Computed values

Calculations on C2H6K3O8P (100) (space group No. 2) (terminated by H over a half-occupied layer of O and K, from the bulk band edges) with r2SCAN+rVV10 yield a valence band maximum below the vacuum level of 5.1 eV.

Calculations on FrK2H3 (11-20) (space group No. 164) (4.1 Å thick film) with r2SCAN yield a valence band maximum below the vacuum level of 3.6 eV.

With HSE06, we obtain for ordered Cd0.5Zn0.5Te (001) (space group No. 115) (terminated by a half-occupied layer of Cd over Te, from the bulk band edges) a valence band maximum below the vacuum level of 5.3 eV.

Calculations on a (110) slab of carbon nitride imide (HC2N3) (11.6 Å thick film) with PBEsol yield a valence band maximum below the vacuum level of 6.6 eV.

With r2SCAN, we obtain for the (121) surface of YInS3 (space group Pnma) a valence band maximum below the vacuum level of 6.2 eV.

Calculations on BaZnSbP (102) (space group No. 129) with r2SCAN+rVV10 yield a valence band maximum below the vacuum level of 3.6 eV.

With r2SCAN+rVV10, we obtain for a (01-11) slab of Cs2CeCl6 (cesium hexachlorocerate(IV)) (space group No. 164) (terminated by 2 Cl over Cl, from the bulk band edges) a valence band maximum below the vacuum level of 7.8 eV.

With r2SCAN, we obtain for the (001) surface of Y2MoO5 (space group Pnma) a valence band maximum below the vacuum level of 3.8 eV.

Calculations on the (21-30) surface of NdPO4 (space group P6222) (ending in O (out of NdPO6) over O, NdP (out of Nd2P2O2), O, 3 O (out of NdPO6), O, O, Nd2P2O (out of Nd2P2O2) and O, from the bulk band edges) with HSE06 (remark: 4f levels left out) yield a valence band maximum below the vacuum level of 8.6 eV.

Calculations on OsSbS (100) (space group No. 14) (terminated by Sb over Os, from the bulk band edges) with HSE06 yield a valence band maximum below the vacuum level of 5.2 eV.

Calculations on Ag2AlAsSe4 (110) (space group No. 82) (terminated by Se over AgAs, from the bulk band edges) with HSE06 yield a valence band maximum below the vacuum level of 5.6 eV.

Calculations on stannite-type Cu2HgSiTe4 (100) (15.2 Å thick film) with LDA yield a valence band maximum below the vacuum level of 4.6 eV.

Calculations on the (010) surface of AgZnGaS3 (space group Cm) (5.7 Å film) with r2SCAN yield a valence band maximum below the vacuum level of 6.1 eV.

With r2SCAN, we obtain for ordered Hf0.75Zr0.25O2 (001) (space group No. 121) (terminated by 2 O over 2 Hf, from the bulk band edges) a valence band maximum below the vacuum level of 8.3 eV.

With r2SCAN, we obtain for the (001) surface of KAgF4 (space group I4/mcm) (ending in half a plane of Ag over 2 F, from the bulk band edges) a valence band maximum below the vacuum level of 9.5 eV.

Calculations on C6H8Ag2N4O6S (1-11) (space group No. 2) (terminated by Ag (out of AgC2HSO) over HN (out of HNO), O, CN, O (out of HNO), C2HSO (out of AgC2HSO) and 2 H, from the bulk band edges) with r2SCAN+rVV10 yield a valence band maximum below the vacuum level of 5.7 eV.

Calculations on the (311) surface of SrSn(PO4)2 (space group C2/c) (ending in half a plane of O over half a plane of O and O, from the bulk band edges) with r2SCAN yield a valence band maximum below the vacuum level of 8.3 eV.

Calculations on BaLa2Te4 (100) (space group No. 63) (terminated by BaLa2Te4 over BaLa2Te4, from the bulk band edges) with HSE06 yield a valence band maximum below the vacuum level of 5.5 eV.

Calculations on the (101) surface of CaMnSn (space group P4/nmm) (ending in Sn over Mn, from the bulk band edges) with r2SCAN yield a valence band maximum below the vacuum level of 4.4 eV.

Calculations on the (100) surface of Hg4BeSe5 (space group I-4) with r2SCAN+rVV10 yield a valence band maximum below the vacuum level of 5.5 eV.

Calculations on the (01-18) surface of CsNaGd2S4 (space group R-3m) with r2SCAN+rVV10 yield a valence band maximum below the vacuum level of 4.9 eV.

With HSE06, we obtain for Ag2Al2SeS3 (110) (space group No. 5) (terminated by S over Al, from the bulk band edges) a valence band maximum below the vacuum level of 6.8 eV.

Calculations on SrZnSbF (102) (space group No. 129) (terminated by ZnF over Sb, from the bulk band edges) with HSE06 yield a valence band maximum below the vacuum level of 3.7 eV.

Calculations on a (21-31) slab of Zn2SiO4 (zinc silicate) (space group No. 148) with r2SCAN yield a valence band maximum below the vacuum level of 6.7 eV.

With HSE06, we obtain for V2Se3 (110) (space group No. 2) (8.0 Å thick film) (remark: not the ground state; doubtful: this k-mesh is coarse for a metal) a valence band maximum below the vacuum level of 5.4 eV.

With HSE06, we obtain for pyrite-type GeN2 (110) (space group No. 205) (terminated by N over Ge2N2, from the bulk band edges) a valence band maximum below the vacuum level of 6.4 eV.

With BEEF-vdW, we obtain for the (010) surface of Pt6Ge3Si (space group Amm2) (3.5 Å film) a valence band maximum below the vacuum level of 5.1 eV.

With PBEsol, we obtain for KMgSbCl6 (11-20) (space group No. 149) (13.4 Å thick film) a valence band maximum below the vacuum level of 6.8 eV.

Calculations on CsK2OsO4 (100) (space group No. 119) (9.6 Å thick film) with HSE06 yield a valence band maximum below the vacuum level of 4.0 eV.

With r2SCAN+rVV10, we obtain for ordered MgTe0.75S0.25 (010) (space group No. 31) (terminated by Mg2Te2 over MgS, from the bulk band edges) a valence band maximum below the vacuum level of 6.3 eV.

With HSE06, we obtain for half-Heusler ScAuSn (311) (space group No. 216) (terminated by a half-occupied layer of Au over Sc, from the bulk band edges) a valence band maximum below the vacuum level of 3.5 eV.